- NaTlSiF6 [P312]: DFT-r2SCAN hull distance 29 meV/atom, cohesive energy (E_coh) 4.54 eV per atom, mass per unit volume 4.17 g/cc, formation energy E_f calculated with spin–orbit coupling (SOC) -3.057 eV per atom
- BaAgAuTe₂ (barium silver gold telluride) [Cmme]: r2SCAN+rVV10 hull distance 93 meV/atom, cohesive energy (E_coh) 3.66 eV per atom, mass per unit volume 7.79 g/cc, formation energy E_f calculated with spin–orbit coupling (SOC) -0.799 eV per atom
- NiSc₂SnO₆ (nickel scandium tin oxide) [R3]: r2SCAN+U hull distance 59 meV/atom, mass per unit volume 5.27 g/cc, formation energy E_f calculated with spin–orbit coupling (SOC) -2.748 eV per atom
- ordered Rb₀.₅K₀.₅InCl₂ [P2/m]: r2SCAN+rVV10 hull distance 100 meV/atom, cohesive energy (E_coh) 3.13 eV per atom, mass per unit volume 3.18 g/cc
- Li₂TlPSe₄ [I4̄2m]: r2SCAN+rVV10 hull distance 6 meV/atom, cohesive energy (E_coh) 3.23 eV per atom, mass per unit volume 4.85 g/cc, formation energy E_f calculated with spin–orbit coupling (SOC) -0.716 eV per atom
- Sr₃Fe₂O₅Cl₂ [I4/mmm]: r2SCAN+U hull distance 0.0 meV/atom, mass per unit volume 4.67 g/cc
- LaAg₅F₈ (lanthanum silver fluoride) [I4̄m2]: DFT-r2SCAN hull distance 41 meV/atom, cohesive energy (E_coh) 3.88 eV per atom, mass per unit volume 6.45 g/cc
- Lu₂MnTiO₆ (lutetium manganese titanium oxide) [P2₁/c]: r2SCAN+U hull distance 16 meV/atom, mass per unit volume 7.99 g/cc
- RbSrAcCl₆ (rubidium strontium actinium chloride) [P3̄1c]: r2SCAN+rVV10 hull distance 128 meV/atom, cohesive energy (E_coh) 4.31 eV per atom, mass per unit volume 3.13 g/cc, formation energy E_f calculated with spin–orbit coupling (SOC) -2.699 eV per atom
- Zn₃BeS₄ (zinc beryllium sulfide) [R3m]: DFT-r2SCAN hull distance 37 meV/atom, cohesive energy (E_coh) 3.51 eV per atom, mass per unit volume 3.78 g/cc
- W2MoTe2S4 [P3m1]: r2SCAN+rVV10 hull distance 88 meV/atom, cohesive energy (E_coh) 5.08 eV per atom, mass per unit volume 7.46 g/cc, formation energy E_f calculated with spin–orbit coupling (SOC) -0.605 eV per atom
- LiTlPuCl₆ (lithium thallium plutonium chloride) [P3̄1c]: r2SCAN+U hull distance 12 meV/atom, mass per unit volume 4.03 g/cc
- Ag₂W₂O₇ (silver tungsten oxide) [P1̄]: DFT-r2SCAN hull distance 0.0 meV/atom, cohesive energy (E_coh) 5.52 eV per atom, mass per unit volume 7.68 g/cc, formation energy E_f calculated with spin–orbit coupling (SOC) -1.734 eV per atom
- SrMnP₂O₇ [P2₁/c]: r2SCAN+U hull distance 0.0 meV/atom, mass per unit volume 3.62 g/cc
- RaSrCu₂O₄ (radium strontium copper oxide) [P4/mmm]: r2SCAN+U hull distance 51 meV/atom, mass per unit volume 7.17 g/cc, formation energy E_f calculated with spin–orbit coupling (SOC) -1.846 eV per atom
- Y₂Be₂SiO₇ [P4̄2₁m]: DFT-r2SCAN hull distance 0.0 meV/atom, cohesive energy (E_coh) 6.81 eV per atom, mass per unit volume 4.42 g/cc; vs expt.: density = 4280 kg/m³, or 4.28 g/cm³
- CdS (cadmium sulfide) [R3m]: r2SCAN+rVV10 hull distance 0.0 meV/atom, cohesive energy (E_coh) 2.99 eV per atom, mass per unit volume 4.79 g/cc; vs expt.: CdS (P63mc): cohesive energy = 538 kJ/mol (heats of formation); CdS (hexagonal, P63mc): density = 4.82 g/cm³ (298 K)
- InAs [P42/mnm]: r2SCAN+rVV10 hull distance 78 meV/atom, cohesive energy (E_coh) 3.14 eV per atom, mass per unit volume 5.31 g/cc; vs expt.: InAs (zincblende, F-43m): cohesive energy = 600 kJ/mol (298 K, atomization enthalpy from thermochemical data), density = 5.7 g/cm³ (298 K)
- K3Pb2USe6 [C2/m]: r2SCAN+rVV10 hull distance 0.0 meV/atom, cohesive energy (E_coh) 3.87 eV per atom, mass per unit volume 5.66 g/cc, formation energy E_f calculated with spin–orbit coupling (SOC) -1.236 eV per atom
- CeAgH₂Br₈ [P1̄]: r2SCAN+rVV10 hull distance 30 meV/atom, cohesive energy (E_coh) 2.87 eV per atom, mass per unit volume 4.31 g/cc
- Ra₂CuO₃ (radium copper oxide) [Immm]: DFT-r2SCAN hull distance 0.0 meV/atom, cohesive energy (E_coh) 4.58 eV per atom, mass per unit volume 8.46 g/cc, formation energy E_f calculated with spin–orbit coupling (SOC) -2.028 eV per atom
- KOH·H₂O [P2₁/c]: DFT-r2SCAN hull distance 0.0 meV/atom, cohesive energy (E_coh) 3.56 eV per atom, mass per unit volume 2.00 g/cc
- K₂AuPO₄ [P2₁/m]: DFT-r2SCAN hull distance 0.0 meV/atom, cohesive energy (E_coh) 4.49 eV per atom, mass per unit volume 4.54 g/cc, formation energy E_f calculated with spin–orbit coupling (SOC) -2.003 eV per atom
- BaP4Te2 [Pnma]: r2SCAN+rVV10 hull distance 0.0 meV/atom, cohesive energy (E_coh) 3.70 eV per atom, mass per unit volume 4.49 g/cc, formation energy E_f calculated with spin–orbit coupling (SOC) -0.639 eV per atom